Calculated properties

According to r2SCAN, RbCuO (I4/mmm) has a B0 of 31 GPa. According to r²SCAN+U+rVV10, monoclinic CoC₂O₄·2H₂O has an effective mass of holes at 17° to the ab-plane normal of 7.8 m₀ and a mh* along b of 11 m₀. According to MACE-MPA-0 (machine-learned potential), Ca substituting for Mg (site 2 of 2) in Mg3Sc9O2 (P-3m1) (1 in 6) has a substitution energy E_sub of 1.44 eV. According to WC, Fe₂Pd₄CuAg (P4/mmm) (1/1 superlattice) (remark: doubtful: it includes the strain energy of another functional's geometry) has an E_f of -0.07 eV per atom. At the r2SCAN level, Y₂Pd₃AuAl₄ (P4̄m2) shows a zz component of the Y electric-field-gradient tensor in its principal axis system of 3.22 ×10²¹ V/m² and a ηQ(Y) of 0.14. At the r²SCAN+U level, YBiNi₂O₆ (R3) (for T = 300 K) shows a median heat-carrier MFP of 74 nm, a median vg of heat-carrying phonons of 2.9 km s⁻¹ and a median τph (heat carriers) of 21 ps. According to a learned potential, Reuss's bound at 300 K, on a structure that the potential relaxed and DFT didn't, Pb₄Re₆O₁₉ (I23) has a MLFF Reuss bound on the bulk modulus at T = 300 K of 126.5 GPa. According to r2SCAN, Ti₆Si₂P (P6̄2m) has a CIE 1976 lightness of 75, a CIELAB a* of 10, a yellowness (b*) of 3 and a chroma (C*ab) of 11. According to r2SCAN, the (10-10) surface of GdZnIn (P63/mmc) (ending in half a plane of Gd over ZnIn) has a scalar surface stress ½ Tr f (positive if tensile) of 0.7 N/m. According to r²SCAN with HSE06 band edges, Cl on O's site in alpha-quartz GeO2 (P3121) (in the growth that favours it most) has a formation energy (charge -1, Fermi level at VBM) of 6.95 eV. According to r2SCAN, the niobium–vacancy complex (Nb_Ti–V_Ti) in anatase titanium(IV) oxide has a complex binding energy (Nb_Ti (q = +1) + V_Ti (q = -4) → (Nb_Ti-V_Ti) (q = -3), positive if bound) of 0.55 eV. According to r²SCAN+rVV10, KLi₂AcBi₂ (P3̄m1) has an E above hull of 0.0 meV per atom, an atomisation energy per atom of 3.03 eV per atom, a mass density of 6.18 g/cc and a DFT+SOC formation energy of -0.834 eV per atom.